Computed values

Crystal, Space group, Case, Theory, Isomer shift at Ir nuclei with respect to a metallic Ir absorber [mm/s]
LaRuIrP2, I-4m2, 193Ir Mössbauer spectrum, DFT (r2SCAN), -0.28
La2MnIr2, Immm, 193Ir Mössbauer spectrum, DFT (r2SCAN), 1.84
ZrRhIrGa intermetallic, I-4m2, Mössbauer signal from 193Ir nuclei, DFT (r2SCAN), 0.23
NiIr2Zn3 intermetallic, Cmmm, Mössbauer signal from 193Ir nuclei, DFT (r2SCAN), -1.06
IrI2Br, C2/m, Mössbauer signal from 193Ir nuclei, r2SCAN+rVV10, -1.53
Hf3MnIr2 intermetallic, Cmmm, Mössbauer signal from 193Ir nuclei, DFT (r2SCAN), 1.49
barium iridium silicide BaIr3Si7, R-3c, Mössbauer signal from 193Ir nuclei, DFT (r2SCAN), 0.23
iridium palladium antimonide IrPdSb, P21/m, Mössbauer signal from 193Ir nuclei, DFT (r2SCAN), -1.34
calcium manganese iridium phosphide CaMnIrP2, I-4m2, Mössbauer signal from 193Ir nuclei, DFT (r2SCAN), -0.64
NbIrZn2 intermetallic, Pmmn, Mössbauer signal from 193Ir nuclei, DFT (r2SCAN), 1.40
Y5IrS4, I4/mmm, 193Ir Mössbauer spectrum, DFT (r2SCAN), 3.23
La6IrAg5 intermetallic, Cmmm, Mössbauer signal from 193Ir nuclei, DFT (r2SCAN), 2.35
Y2Ir2Al3 intermetallic, C2/m, Mössbauer signal from 193Ir nuclei, DFT (r2SCAN), 1.11
yttrium gallium iridium oxide YGaIrO6, P-31c, Mössbauer signal from 193Ir nuclei, DFT (r2SCAN), 0.89
Ni2IrZn8 intermetallic, C2/m, Mössbauer signal from 193Ir nuclei, DFT (r2SCAN), -0.75
IrPdSi2, Pmc21, 193Ir Mössbauer spectrum, DFT (r2SCAN), -0.16